compound & space group & functional & calculated direct–fundamental quasiparticle gap difference (G₀W₀, electron–hole interaction neglected) [eV] \\
\hline
AlGaGe$_{5}$O$_{13}$ & P$\bar{1}$ & G0W0 from r²SCAN & 0.03 \\